Simulation summary

Crystal; Space group; System; Functional; Remark; Surface energy [J/m2]
AsSSc2(10-11) slab; P6_3/mmc, hexagonal; -; r2SCAN meta-GGA; -; 1.07
B2FeRhRu4Ti2(110) slab; P4/mbm, tetragonal; -; r2SCAN meta-GGA; -; 2.61
K2MnCr2S6; C2/m; (001) surface; r2SCAN meta-GGA; -; 0.37
In5S7; C2/m; (010) surface, ending in In5S7 over In5S7; r2SCAN meta-GGA; -; 0.51
beta-lithium beryllium silicate(010) slab; -; -; r2SCAN meta-GGA; -; 0.85
W2Ni3Si; P63/mmc; (20-23) surface; r2SCAN meta-GGA; -; 3.21
Nb2O6Ta(001) slab; P4_2/mnm, tetragonal; -; DFT (PBEsol); -; 1.26
AlMgN4NbW(01-11) slab; P3m1, trigonal; -; r2SCAN meta-GGA; may be polar; 2.46
GaPdSn(110) slab; F-43m, cubic; -; DFT (PBEsol); -; 0.90
O8Sb3Sm8(201) slab; C2/m, monoclinic; -; r2SCAN meta-GGA; -; 0.91
CuLuO3(100) slab; Pnma, orthorhombic; 12.2 Å film; MACE-MPA-0 (machine-learned potential); -; 0.86
C6H12CaMnO12(10-1) slab; C2/c, monoclinic; H (out of 3 H) termination above 2 H (out of 3 H) and C; r²SCAN+U+rVV10; -; 0.21